First-principles data

Bi2Te3 [R-3m]; PBE+D3; unit-cell volume (hexagonal axes) 517.6 Å³; number of formula units Z 3
Ga2Al2NP3 [Fmm2]; GFN1-xTB (tight binding); unit cell volume 618.1 Å³; number of formula units Z 4; volume per atom 19.32 Å³
trigonal Al4PAsSb2 [P3m1]; PET-MAD-S 1.6 (machine-learned potential); cell volume 203.9 Å³; number of formula units Z 1
orthorhombic ordered MoAs0.5P0.5 [Pmc21]; DFT-HSE06; unit cell volume (8 atoms) 120.4 Å³
tetragonal ordered In0.5Ga0.5Bi [I-42d]; DFT-HSE06; unit cell volume 561.1 Å³; number of atoms in the cell 16
orthorhombic tungsten manganese boride (WMn2B4) [Immm]; DFT-PBE; unit-cell volume (Z = 2) 119.6 Å³
monoclinic calcium manganese oxide (CaMnO2) [C2/m]; DFT-PBE; unit cell volume (Z = 2) 99.79 Å³
monoclinic AlBN2 [Pm]; DFT-r2SCAN; conventional cell volume (Z = 4) 155.4 Å³